{"formula": "TiSnO4", "sg": "Cmmm", "xc": "r²SCAN", "energy of formation [eV/atom]": -2.57}